First-principles data

| formula | symmetry | system | functional | remark | result |
|---|---|---|---|---|---|
| B₅N₃P₂ | Imm2, No. 44 | - | GFN1-xTB (tight binding) | doubtful | hole effective mass (harmonic mean over directions) 0.478 m_e |
| cesium potassium silver oxide (CsK₂AgO₂) | I4/mmm, No. 139 | - | r2SCAN | - | hole effective mass (harmonic mean over directions) 2.407 m_e |
| MgPbSeTe | P6₃mc, No. 186 | - | SG4 | - | hole effective mass (harmonic mean over directions) 0.592 m_e |
| rubidium indium oxide (RbInO₂) | R3m, No. 160 | - | LDA (VWN) | doubtful | hole effective mass (harmonic mean over directions) 1.854 m_e |
| LiNbRhIn intermetallic | F4̄3m, No. 216 | - | MS0 | - | hole effective mass (harmonic mean over directions) 0.317 m_e |
| Sr₃In₃Ge₂TaO₁₄ | P321, No. 150 | - | LDA | doubtful | hole effective mass (harmonic mean over directions) 4.195 m_e |
| FeBaTeO₆ | P312, No. 149 | - | HSE06 | - | hole effective mass (harmonic mean over directions) 2.897 m_e; largest single-site spin moment (m_max) 1.974 μ_B |
| ordered Mg₀.₅Cd₀.₂₅Zn₀.₂₅S | P3m1, No. 156 | (0001)-plane biaxial strain: -1.2% | r2SCAN | - | hole effective mass (harmonic mean over directions) 0.683 m_e; total energy per atom referenced to zero strain 2.487 meV per atom; avg. in-plane stress (+ = tension) -1.394 GPa |
| AgCNSe | Pnnm | +2.4% biaxial strain in the (010) plane, other dimensions held | PBEsol | - | hole effective mass (harmonic mean over directions) 0.586 m_e; total energy per atom referenced to zero strain 2.139 meV per atom; avg. in-plane stress (+ = tension) 0.728 GPa |
| Bi₂Si₃O₉ | P6₃/m, No. 176 | - | SCAN | - | hole effective mass (harmonic mean over directions) 2.049 m_e |
| α-Zn2V2O7 | C2/c | - | PBEsol | doubtful | hole effective mass (harmonic mean over directions) 2.094 m_e |
| S | C2/c, No. 15 | +3% [010]/[001] shear strain | rev-vdW-DF2 | - | hole effective mass (harmonic mean over directions) 0.391 m_e; total energy per atom referenced to zero strain 0.856 meV per atom; τ 0.377 GPa |
| Sc2SnGeO7 | Cm | - | PBEsol | doubtful | hole effective mass (harmonic mean over directions) 3.787 m_e |
| Cd5S3Te2 | I-4m2 | - | PBEsol | - | hole effective mass (harmonic mean over directions) 0.176 m_e; Voigt–Reuss–Hill shear modulus 15.58 GPa; Young's modulus (Voigt–Reuss–Hill average) 42.49 GPa; stiffness matrix element C11 80.73 GPa; stiffness matrix element C12 33.04 GPa |
| wurtzite BeSe | P6₃mc, No. 186 | - | SCAN | - | hole effective mass (harmonic mean over directions) 0.456 m_e |
| ZrBi₃AuNa₂S₈ | C2/m, No. 12 | - | r2SCAN | - | hole effective mass (harmonic mean over directions) 0.347 m_e |
| strontium magnesium sulfide (Sr₂MgS₃) | P3̄m1, No. 164 | - | TASK | - | hole effective mass (harmonic mean over directions) 0.647 m_e |
| ScInLi₂SSe₃ | P1, No. 1 | keeping the Li₂InAlSSe₃ lattice | LDA | doubtful | hole effective mass (harmonic mean over directions) 0.953 m_e |
| ordered KAl₀.₅In₀.₅Sb | P2/m, No. 10 | superlattice, 2/2 stacking | HSE06 | - | hole effective mass (harmonic mean over directions) 0.460 m_e |
| BiGaTeO6 | P312 | - | PBEsol | - | hole effective mass (harmonic mean over directions) 0.620 m_e; Voigt–Reuss–Hill shear modulus 64.45 GPa; Young's modulus (Voigt–Reuss–Hill average) 168.2 GPa; stiffness matrix element C11 263.4 GPa; stiffness matrix element C12 124.8 GPa |
| tantalum molybdenum oxide (Ta₂MoO₈) | Cmm2, No. 35 | under an applied pressure of 10 GPa | optB88-vdW | - | hole effective mass (harmonic mean over directions) 2.222 m_e |
| CrCsS₂O₈ | P3̄, No. 147 | - | OFR2 | doubtful | hole effective mass (harmonic mean over directions) 8.037 m_e |
| RbSbTe₂ | R3m, No. 160 | - | r2SCAN | - | hole effective mass (harmonic mean over directions) 0.944 m_e |
| tin platinum sulfide (SnPtS₄) | Imma, No. 74 | - | r2SCAN | - | hole effective mass (harmonic mean over directions) 0.685 m_e |